Within r2SCAN+U, Fe-langasite Sr3Fe3TaSi2O14 (at 300 K) is found to have a lattice thermal conductivity of 1.3 W m-1 K-1, an isotopically pure lattice thermal conductivity of 1.3 W m-1 K-1, a lattice thermal conductivity at a crystallite size of 100 nm of 1.2 W m-1 K-1, a lattice thermal diffusivity (D_lat) of 0.56 mm²/s, an isochoric heat capacity per unit volume of 2.28 MJ/(m³ K) and a heat-capacity-weighted anharmonic phonon linewidth as a percentage of frequency of 4.2.
SrV2(P2O7)2 (P-1) (at 600 K) was studied in r2SCAN+U, where its lattice thermal conductivity equals 1.7 W m-1 K-1, its isotopically pure lattice thermal conductivity equals 1.7 W m-1 K-1, its lattice thermal conductivity at a crystallite size of 100 nm equals 1.7 W m-1 K-1, its lattice thermal diffusivity (D_lat) equals 0.60 mm²/s, its isochoric heat capacity per unit volume equals 2.87 MJ/(m³ K) and its heat-capacity-weighted anharmonic phonon linewidth as a percentage of frequency equals 4.7.
Ca2Ga2O2Se3 (P-3m1) (at 300 K) was studied in r2SCAN+rVV10, where its lattice thermal conductivity equals 8.0 W m-1 K-1, its isotopically pure lattice thermal conductivity equals 8.2 W m-1 K-1, its lattice thermal conductivity at a crystallite size of 100 nm equals 4.7 W m-1 K-1, its lattice thermal diffusivity (D_lat) equals 4.5 mm²/s, its isochoric heat capacity per unit volume equals 1.78 MJ/(m³ K) and its heat-capacity-weighted anharmonic phonon linewidth as a percentage of frequency equals 1.1.
Within r²SCAN, SrRuO3 (C2/m) (at 300 K) is found to have a phonon thermal conductivity along the a axis of 6.5 W m-1 K-1, a lattice contribution to the b-axis thermal conductivity of 17 W m-1 K-1 and a c-axis lattice thermal conductivity of 7.7 W m-1 K-1. Experimentally, SrRuO3 (perovskite, Pnma) has a thermal conductivity of 5.97 W/(m K).
half-Heusler ZrNiGe (F-43m) (at 600 K) was studied in r²SCAN, where its lattice thermal conductivity equals 10 W m-1 K-1, its isotopically pure lattice thermal conductivity equals 11 W m-1 K-1, its lattice thermal conductivity at a crystallite size of 100 nm equals 7.6 W m-1 K-1, its lattice thermal diffusivity (D_lat) equals 4.1 mm²/s, its isochoric heat capacity per unit volume equals 2.43 MJ/(m³ K) and its heat-capacity-weighted anharmonic phonon linewidth as a percentage of frequency equals 0.98.
Zn2SnSiP4 (I-4) (at 300 K) was studied in r²SCAN, where its lattice thermal conductivity equals 28 W m-1 K-1, its isotopically pure lattice thermal conductivity equals 29 W m-1 K-1, its lattice thermal conductivity at a crystallite size of 100 nm equals 6.5 W m-1 K-1, its lattice thermal diffusivity (D_lat) equals 16 mm²/s, its isochoric heat capacity per unit volume equals 1.73 MJ/(m³ K) and its heat-capacity-weighted anharmonic phonon linewidth as a percentage of frequency equals 0.83.
SnGeTe2 (Pm) (at 300 K) was studied in r2SCAN+rVV10, where its phonon thermal conductivity along the a axis equals 2.2 W m-1 K-1, its lattice contribution to the b-axis thermal conductivity equals 2.9 W m-1 K-1 and its c-axis lattice thermal conductivity equals 2.2 W m-1 K-1.
Ba3CaMo2O9 (C2) (at 600 K) was studied in r2SCAN+U, where its phonon thermal conductivity along the a axis equals 1.5 W m-1 K-1, its lattice contribution to the b-axis thermal conductivity equals 1.7 W m-1 K-1 and its c-axis lattice thermal conductivity equals 1.4 W m-1 K-1.
Within r²SCAN, Sr3BiRhO6 (R-3c) (at 300 K) is found to have a phonon thermal conductivity along the a axis of 2.8 W m-1 K-1, a lattice contribution to the b-axis thermal conductivity of 2.8 W m-1 K-1 and a c-axis lattice thermal conductivity of 4.3 W m-1 K-1.
CoFeAlO4 (P4122) (at 300 K) was studied in r2SCAN+U, where its phonon thermal conductivity along the a axis equals 18 W m-1 K-1, its lattice contribution to the b-axis thermal conductivity equals 18 W m-1 K-1 and its c-axis lattice thermal conductivity equals 20 W m-1 K-1.
Sr3ZnON2 (P4/mmm) (at 300 K) was studied in r²SCAN, where its phonon thermal conductivity along the a axis equals 5.6 W m-1 K-1, its lattice contribution to the b-axis thermal conductivity equals 5.6 W m-1 K-1 and its c-axis lattice thermal conductivity equals 5.4 W m-1 K-1.
RuTa2O7F (Cmmm) (at 300 K) was studied in r²SCAN, where its lattice thermal conductivity equals 14 W m-1 K-1, its isotopically pure lattice thermal conductivity equals 14 W m-1 K-1, its lattice thermal conductivity at a crystallite size of 100 nm equals 9.8 W m-1 K-1, its lattice thermal diffusivity (D_lat) equals 5.4 mm²/s, its isochoric heat capacity per unit volume equals 2.64 MJ/(m³ K) and its heat-capacity-weighted anharmonic phonon linewidth as a percentage of frequency equals 2.1.
Within r2SCAN+rVV10, AsSe2 (C2) (at 300 K) is found to have a phonon thermal conductivity along the a axis of 1.5 W m-1 K-1, a lattice contribution to the b-axis thermal conductivity of 1.3 W m-1 K-1 and a c-axis lattice thermal conductivity of 0.67 W m-1 K-1.
Within r2SCAN+rVV10, CsErCdTe3 (Cmcm) (at 300 K) is found to have a phonon thermal conductivity along the a axis of 1.6 W m-1 K-1, a lattice contribution to the b-axis thermal conductivity of 0.47 W m-1 K-1 and a c-axis lattice thermal conductivity of 1.2 W m-1 K-1.
Within r²SCAN, HfNH (F-43m) (at 600 K) is found to have a lattice thermal conductivity of 14 W m-1 K-1, an isotopically pure lattice thermal conductivity of 14 W m-1 K-1, a lattice thermal conductivity at a crystallite size of 100 nm of 9.3 W m-1 K-1, a lattice thermal diffusivity (D_lat) of 4.4 mm²/s, an isochoric heat capacity per unit volume of 3.26 MJ/(m³ K) and a heat-capacity-weighted anharmonic phonon linewidth as a percentage of frequency of 2.6.
Within r²SCAN, B6O (R-3m) (at 300 K) is found to have a lattice thermal conductivity of 250 W m-1 K-1, an isotopically pure lattice thermal conductivity of 280 W m-1 K-1, a lattice thermal conductivity at a crystallite size of 100 nm of 51 W m-1 K-1, a lattice thermal diffusivity (D_lat) of 110 mm²/s, an isochoric heat capacity per unit volume of 2.31 MJ/(m³ K) and a heat-capacity-weighted anharmonic phonon linewidth as a percentage of frequency of 0.12.
Within r²SCAN, Zn3GaRhO6 (R3m) (at 300 K) is found to have a phonon thermal conductivity along the a axis of 39 W m-1 K-1, a lattice contribution to the b-axis thermal conductivity of 39 W m-1 K-1 and a c-axis lattice thermal conductivity of 13 W m-1 K-1.
Ba4GeP4 (P-43n) (at 300 K) was studied in r2SCAN+rVV10, where its lattice thermal conductivity equals 2.4 W m-1 K-1, its isotopically pure lattice thermal conductivity equals 2.4 W m-1 K-1, its lattice thermal conductivity at a crystallite size of 100 nm equals 1.3 W m-1 K-1, its lattice thermal diffusivity (D_lat) equals 1.9 mm²/s, its isochoric heat capacity per unit volume equals 1.26 MJ/(m³ K) and its heat-capacity-weighted anharmonic phonon linewidth as a percentage of frequency equals 2.5.
zircon-type ThGeO4 (at 600 K) was studied in r²SCAN, where its lattice thermal conductivity equals 5.5 W m-1 K-1, its isotopically pure lattice thermal conductivity equals 5.5 W m-1 K-1, its lattice thermal conductivity at a crystallite size of 100 nm equals 4.0 W m-1 K-1, its lattice thermal diffusivity (D_lat) equals 2.1 mm²/s, its isochoric heat capacity per unit volume equals 2.65 MJ/(m³ K) and its heat-capacity-weighted anharmonic phonon linewidth as a percentage of frequency equals 2.9.
Within r²SCAN, BaMo2O4(PO4)2 (P21/c) (at 300 K) is found to have a phonon thermal conductivity along the a axis of 3.2 W m-1 K-1, a lattice contribution to the b-axis thermal conductivity of 1.8 W m-1 K-1 and a c-axis lattice thermal conductivity of 1.8 W m-1 K-1.
TaS3 (C2/m) (at 600 K) was studied in r2SCAN+rVV10 (remark: metallic, and in good metals electrons carry most of the heat; the lattice part leaves out scattering by electrons, so may be too high), where its phonon thermal conductivity along the a axis equals 0.70 W m-1 K-1, its lattice contribution to the b-axis thermal conductivity equals 8.8 W m-1 K-1 and its c-axis lattice thermal conductivity equals 1.7 W m-1 K-1.
ZnCrTiS4 (Imma) (at 600 K) was studied in r²SCAN, where its phonon thermal conductivity along the a axis equals 5.0 W m-1 K-1, its lattice contribution to the b-axis thermal conductivity equals 5.6 W m-1 K-1 and its c-axis lattice thermal conductivity equals 5.4 W m-1 K-1.
Within r2SCAN+rVV10, Rb3Ce2YTe6 (C2/m) (at 300 K) is found to have a lattice thermal conductivity of 2.3 W m-1 K-1, an isotopically pure lattice thermal conductivity of 2.3 W m-1 K-1, a lattice thermal conductivity at a crystallite size of 100 nm of 1.8 W m-1 K-1, a lattice thermal diffusivity (D_lat) of 2.2 mm²/s, an isochoric heat capacity per unit volume of 1.05 MJ/(m³ K) and a heat-capacity-weighted anharmonic phonon linewidth as a percentage of frequency of 1.4.
Within r²SCAN, Hf2FeNiBi2 (I-42d) (at 600 K) is found to have a phonon thermal conductivity along the a axis of 7.7 W m-1 K-1, a lattice contribution to the b-axis thermal conductivity of 7.7 W m-1 K-1 and a c-axis lattice thermal conductivity of 7.6 W m-1 K-1.
Within r2SCAN+U, Ba3Ta2MoO9 (P-3m1) (at 300 K) (remark: metallic, and in good metals electrons carry most of the heat; the lattice part leaves out scattering by electrons, so may be too high) is found to have a phonon thermal conductivity along the a axis of 8.4 W m-1 K-1, a lattice contribution to the b-axis thermal conductivity of 8.4 W m-1 K-1 and a c-axis lattice thermal conductivity of 8.5 W m-1 K-1.
Ruddlesden-Popper SrLa2Al2O7 (I4/mmm) (at 600 K) was studied in r²SCAN, where its lattice thermal conductivity equals 4.3 W m-1 K-1, its isotopically pure lattice thermal conductivity equals 4.3 W m-1 K-1, its lattice thermal conductivity at a crystallite size of 100 nm equals 3.7 W m-1 K-1, its lattice thermal diffusivity (D_lat) equals 1.3 mm²/s, its isochoric heat capacity per unit volume equals 3.20 MJ/(m³ K) and its heat-capacity-weighted anharmonic phonon linewidth as a percentage of frequency equals 5.2.
Within r2SCAN+U, AlMoO3 (P21/m) (at 300 K) is found to have a lattice thermal conductivity of 29 W m-1 K-1, an isotopically pure lattice thermal conductivity of 31 W m-1 K-1, a lattice thermal conductivity at a crystallite size of 100 nm of 14 W m-1 K-1, a lattice thermal diffusivity (D_lat) of 12 mm²/s, an isochoric heat capacity per unit volume of 2.45 MJ/(m³ K) and a heat-capacity-weighted anharmonic phonon linewidth as a percentage of frequency of 0.86.
Within r²SCAN, MgZrN2 (Pnma) (at 600 K) is found to have a phonon thermal conductivity along the a axis of 7.7 W m-1 K-1, a lattice contribution to the b-axis thermal conductivity of 16 W m-1 K-1 and a c-axis lattice thermal conductivity of 6.6 W m-1 K-1.
Mg2NiO3 (P-3m1) (at 600 K) was studied in r2SCAN+U, where its phonon thermal conductivity along the a axis equals 13 W m-1 K-1, its lattice contribution to the b-axis thermal conductivity equals 13 W m-1 K-1 and its c-axis lattice thermal conductivity equals 8.6 W m-1 K-1.
Within r²SCAN, Al4TiO8 (C2/m) (at 300 K) is found to have a lattice thermal conductivity of 19 W m-1 K-1, an isotopically pure lattice thermal conductivity of 19 W m-1 K-1, a lattice thermal conductivity at a crystallite size of 100 nm of 12 W m-1 K-1, a lattice thermal diffusivity (D_lat) of 7.0 mm²/s, an isochoric heat capacity per unit volume of 2.68 MJ/(m³ K) and a heat-capacity-weighted anharmonic phonon linewidth as a percentage of frequency of 1.3.
BaHgO2 (R-3m) (at 600 K) was studied in r²SCAN, where its lattice thermal conductivity equals 3.3 W m-1 K-1, its isotopically pure lattice thermal conductivity equals 3.3 W m-1 K-1, its lattice thermal conductivity at a crystallite size of 100 nm equals 2.4 W m-1 K-1, its lattice thermal diffusivity (D_lat) equals 2.0 mm²/s, its isochoric heat capacity per unit volume equals 1.67 MJ/(m³ K) and its heat-capacity-weighted anharmonic phonon linewidth as a percentage of frequency equals 7.7.
Sr3Mn2O6 (I4/mmm) (at 600 K) was studied in r2SCAN+U, where its lattice thermal conductivity equals 3.0 W m-1 K-1, its isotopically pure lattice thermal conductivity equals 3.0 W m-1 K-1, its lattice thermal conductivity at a crystallite size of 100 nm equals 2.5 W m-1 K-1, its lattice thermal diffusivity (D_lat) equals 1.0 mm²/s, its isochoric heat capacity per unit volume equals 2.92 MJ/(m³ K) and its heat-capacity-weighted anharmonic phonon linewidth as a percentage of frequency equals 5.1.